Calculated properties

## rhombohedral Al₃Mo₂Ni (R3̄m)
PET-OMat-S (machine-learned potential) results
lowest zone-center optical phonon frequency (negative if imaginary): 108.3 cm⁻¹

## tetragonal Bi₂O₂Te (bismuth oxytelluride) (I4/mmm), -0.8% biaxial strain parallel to (001)
HSE06 hybrid DFT results
lowest zone-center optical phonon frequency (negative if imaginary): 39.61 cm⁻¹

## Cu2ScGaSe4 (I-42m)
MACE-MPA-0+D3(BJ) (machine-learned potential) results
lowest zone-center optical phonon frequency (negative if imaginary): 33.22 cm⁻¹

## tetragonal Bi₂BrLaO₄ (P4/mmm), +1.6% uniaxial strain parallel to [100]
r2SCAN+D3(BJ)-ATM results
lowest zone-center optical phonon frequency (negative if imaginary): 51.53 cm⁻¹
mean clamped-ion dielectric constant: 5.521
long-wavelength index of refraction (isotropic average): 2.350

## Cd4MgSe2Te3 (Imm2)
r2SCAN meta-GGA results
lowest zone-center optical phonon frequency (negative if imaginary): 29.85 cm⁻¹

## TiRh2Al (P4/mmm)
PET-MAD-S 1.6 (machine-learned potential) results
remark: doubtful: it relaxed to a cell whose proportions differ from the given one's by over 8%
lowest zone-center optical phonon frequency (negative if imaginary): 104.9 cm⁻¹

## rhombohedral ordered PbZnS₁.₅Se₀.₅ (R3m)
GGA-PBEsol results
lowest zone-center optical phonon frequency (negative if imaginary): -26.86 cm⁻¹

## cubic CrFeW₂ (Fm3̄m), in the unit cell of Ta₂CrFe
r2SCAN meta-GGA results
lowest zone-center optical phonon frequency (negative if imaginary): 149.1 cm⁻¹

## rhombohedral K₂O₆SnTe (R3)
SevenNet-l3i5 (machine-learned potential) results
lowest zone-center optical phonon frequency (negative if imaginary): 119.5 cm⁻¹

## rhombohedral KLaS₂ (potassium lanthanum sulfide) (R3̄m), +1.5% uniaxial strain parallel to [11̄00]
r2SCAN meta-GGA results
lowest zone-center optical phonon frequency (negative if imaginary): 93.59 cm⁻¹
mean clamped-ion dielectric constant: 4.342
long-wavelength index of refraction (isotropic average): 2.084

## rhombohedral Al₂N₅Sc₂Y (R3m), -1.5% biaxial strain parallel to (0001)
r2SCAN meta-GGA results
lowest zone-center optical phonon frequency (negative if imaginary): 114.2 cm⁻¹

## monoclinic AuSr₂Zn (P2₁/m)
PET-OMat-S (machine-learned potential) results
lowest zone-center optical phonon frequency (negative if imaginary): 42.19 cm⁻¹

## CuAu-ordered Ga₀.₅Al₀.₅N (P4̄m2), under +3.38% shear between [100] and [001]
PET-OMAD-S (machine-learned potential) results
lowest zone-center optical phonon frequency (negative if imaginary): 242.7 cm⁻¹
κl,avg (300 K): 124.6 W/m-K
lattice thermal conductivity κ⊥ (normal to c) at 300 K: 134.9 W/m-K
c-axis component of the lattice thermal conductivity tensor at 300 K: 103.9 W/m-K
average lattice thermal conductivity of the isotopically pure crystal at 300 K: 132.7 W/m-K

## orthorhombic Cu₂GeTe₃ (copper germanium telluride) (Imm2), -1.5% uniaxial strain parallel to [001]
PET-OMat-S (machine-learned potential) results
lowest zone-center optical phonon frequency (negative if imaginary): 43.90 cm⁻¹

## tetragonal InSnZr₂ (P4/mmm)
HSE06 hybrid DFT results
lowest zone-center optical phonon frequency (negative if imaginary): 87.07 cm⁻¹

## MgCoGe (P4/nmm)
HISS results
lowest zone-center optical phonon frequency (negative if imaginary): 158.1 cm⁻¹

## cubic Ru₂Si (Fm3̄m), at a pressure of 12 GPa
CHGNet 0.3.0 (machine-learned potential) results
lowest zone-center optical phonon frequency (negative if imaginary): 173.2 cm⁻¹

## TlSe-type InGaTe2 (I4/mcm)
PET-OMAD-S (machine-learned potential) results
lowest zone-center optical phonon frequency (negative if imaginary): -25.97 cm⁻¹

## tetragonal MgRh₂W (P4/mmm), +4.5% equibiaxial strain in (100), other strain components zero
PET-OMAD-S (machine-learned potential) results
lowest zone-center optical phonon frequency (negative if imaginary): 116.4 cm⁻¹

## alpha-quartz germanium dioxide (P3₁21), +3% equibiaxial strain in (0001), other strain components zero
rigid-ion Morse (force field) results
remark: doubtful
lowest zone-center optical phonon frequency (negative if imaginary): 70.39 cm⁻¹

## orthorhombic C₃NbTaTi (Imm2)
GGA-PBEsol results
lowest zone-center optical phonon frequency (negative if imaginary): 168.9 cm⁻¹
λe-ph: 0.554
electron MFP at 300 K: 5.923 nm

## monoclinic ordered LaInTe₀.₅Se₁.₅ (Pm)
GGA-PBEsol results
lowest zone-center optical phonon frequency (negative if imaginary): 34.61 cm⁻¹

## tetragonal La₂MgNZn (P4/mmm)
GGA-PBEsol results
lowest zone-center optical phonon frequency (negative if imaginary): 47.86 cm⁻¹

## tetragonal FeGeK₂Te₄ (I4̄2m), -0.5% uniaxial strain parallel to [001]
GGA-PBEsol results
lowest zone-center optical phonon frequency (negative if imaginary): 42.65 cm⁻¹